According to r²SCAN+U, F$_4$FeNa (I4$_1$/a, #88) has a density of 3.48 g/cm³. In experiments on F4FeNa (NaNbO2F2 type, P21/c), the density is 3.28 g/cm³ (single crystal, measured density).
At the DFT-r2SCAN level, KCdF3 (P4/mbm) shows a density of 4.26 g/cm³, a ΔE vs. competing phases of 6 meV/atom and an atomization energy per atom of 3.61 eV/atom.
At the DFT-r2SCAN level, Cs4Pb4Cl3F9 (P4mm) shows a density of 5.10 g/cm³, a ΔE vs. competing phases of 35 meV/atom and an atomization energy per atom of 3.76 eV/atom.
At the DFT-r2SCAN level, Cs$_2$H$_6$InNa (R$\bar{3}$m, #166) shows a density of 3.79 g/cm³, a ΔE vs. competing phases of 10 meV/atom and an atomization energy per atom of 2.09 eV/atom.
At the r²SCAN+D4 level, ClCuTe$_2$ (P2$_1$/c, #14) shows a density of 5.32 g/cm³ and a ΔE vs. competing phases of -46 meV/atom.
At the PBE+U level, CdMnO$_6$V$_2$ (P2$_1$/m, #11) shows a density of 3.79 g/cm³.
At the r²SCAN+rVV10 level, CdPt3O6 (Cmmm) shows a density of 11.33 g/cm³, a ΔE vs. competing phases of -70 meV/atom and an atomization energy per atom of 4.56 eV/atom.
According to DFT-PBEsol, CsI (Fm$\bar{3}$m, #225) has a density of 3.860 g/cm³, a mean NN distance of 3.823 Å, an a-axis lattice constant of 7.646 Å and an average Cs-site bond length (6 nearest neighbors) of 3.823 Å. Experiment gives it a = 7.66 Å (β, rock-salt). Experiment gives CsI (cubic, Pm-3m) a density of 4.51 g/cm³ (298 K).
According to r²SCAN+rVV10, HoLiS$_2$ (R$\bar{3}$m, #166) has a density of 4.94 g/cm³ and a ΔE vs. competing phases of -63 meV/atom.
According to DFT-r2SCAN, BeCu2S2 (I4/mmm) has a density of 4.600 g/cm³, a mean NN distance of 2.478 Å, an a-axis lattice constant of 3.395 Å, a c of 12.54 Å and an average Be-site bond length (8 nearest neighbors) of 2.801 Å.
At the DFT (LDA) level, Cu3Au-type Pt$_3$Sn shows a density of 18.55 g/cm³ and a DOS(E$_F$) of 0.31 per eV per atom.
At the r²SCAN+rVV10 level, ClGdO$_5$Te$_2$ (Cmcm, #63) shows a density of 5.23 g/cm³, a ΔE vs. competing phases of 192 meV/atom and an atomization energy per atom of 4.50 eV/atom.